When K4As3 (#63) is calculated with r²SCAN+rVV10 shifted to the HSE06 gap, the calculated absorption onset energy minus bandgap is 0.23 eV, the direct absorption edge (α = 10 μm⁻¹) is 0.86 eV and the limiting efficiency of a 0.5-micrometre-thick solar cell based on the direct absorption spectrum is 15.7 %.
We ran r²SCAN shifted to the HSE06 gap on Hf2CoRhSb2 (#6) and found that its calculated absorption onset energy minus bandgap is 0.85 eV, its direct absorption edge (α = 10 μm⁻¹) is 2.21 eV, its α_direct at λ = 589 nm is 3.4 per μm and its limiting efficiency of a 0.5-micrometre-thick solar cell based on the direct absorption spectrum is 13.0 %.
When Tl3SnV2F9 (#164) is calculated with r²SCAN+U shifted to the HSE06 gap, the calculated absorption onset energy minus bandgap is 0.04 eV, the direct absorption edge (α = 10 μm⁻¹) is 4.51 eV, the α_direct at λ = 589 nm is 1.1 per μm and the limiting efficiency of a 0.5-micrometre-thick solar cell based on the direct absorption spectrum is 18.6 %.
We ran r²SCAN shifted to the HSE06 gap on La2PdScO6 (#12) and found that its calculated absorption onset energy minus bandgap is 0.15 eV, its direct absorption edge (α = 10 μm⁻¹) is 2.60 eV, its α_direct at λ = 589 nm is 0.00 per μm and its limiting efficiency of a 0.5-micrometre-thick solar cell based on the direct absorption spectrum is 9.2 %.
When CaTiMo(PO4)3 (#161) is calculated with r²SCAN+U shifted to the HSE06 gap, the calculated absorption onset energy minus bandgap is 0.02 eV, the direct absorption edge (α = 10 μm⁻¹) is 1.56 eV, the α_direct at λ = 589 nm is 2.3 per μm and the limiting efficiency of a 0.5-micrometre-thick solar cell based on the direct absorption spectrum is 16.8 %.
When NaCoZrSe3 (#11) is calculated with r²SCAN shifted to the HSE06 gap, the calculated absorption onset energy minus bandgap is 0.24 eV, the direct absorption edge (α = 10 μm⁻¹) is 1.72 eV, the α_direct at λ = 589 nm is 13 per μm and the limiting efficiency of a 0.5-micrometre-thick solar cell based on the direct absorption spectrum is 23.4 %.
We ran r²SCAN shifted to the HSE06 gap on Cu3SnP7 (#11) and found that its calculated absorption onset energy minus bandgap is 0.41 eV, its direct absorption edge (α = 10 μm⁻¹) is 1.90 eV, its α_direct at λ = 589 nm is 31 per μm and its limiting efficiency of a 0.5-micrometre-thick solar cell based on the direct absorption spectrum is 21.9 %.
When PtVSe4 (#8) is calculated with r²SCAN+rVV10 shifted to the HSE06 gap, the calculated absorption onset energy minus bandgap is 0.44 eV, the direct absorption edge (α = 10 μm⁻¹) is 1.35 eV, the α_direct at λ = 589 nm is 39 per μm and the limiting efficiency of a 0.5-micrometre-thick solar cell based on the direct absorption spectrum is 16.3 %.
We ran r²SCAN shifted to the HSE06 gap + spin-orbit coupling on CsRb2TaPo4 (#121) and found that its calculated absorption onset energy minus bandgap is 0.04 eV, its direct absorption edge (α = 10 μm⁻¹) is 2.03 eV, its α_direct at λ = 589 nm is 12 per μm and its limiting efficiency of a 0.5-micrometre-thick solar cell based on the direct absorption spectrum is 31.8 %.
We ran r²SCAN+rVV10 shifted to the HSE06 gap on SeBr3Cl (#31) and found that its calculated absorption onset energy minus bandgap is 0.46 eV, its direct absorption edge (α = 10 μm⁻¹) is 2.75 eV, its α_direct at λ = 589 nm is 0.00 per μm and its limiting efficiency of a 0.5-micrometre-thick solar cell based on the direct absorption spectrum is 6.9 %.
We ran r²SCAN shifted to the HSE06 gap on Cs3LaF7 (Cm) and found that its calculated absorption onset energy minus bandgap is 0.02 eV, its direct absorption edge (α = 10 μm⁻¹) is 1.85 eV, its α_direct at λ = 589 nm is 22 per μm and its limiting efficiency of a 0.5-micrometre-thick solar cell based on the direct absorption spectrum is 22.9 %.
We ran r²SCAN+rVV10 shifted to the HSE06 gap on CsAuSe2S (#15) and found that its calculated absorption onset energy minus bandgap is 0.27 eV, its direct absorption edge (α = 10 μm⁻¹) is 2.64 eV, its α_direct at λ = 589 nm is 0.00 per μm and its limiting efficiency of a 0.5-micrometre-thick solar cell based on the direct absorption spectrum is 13.3 %.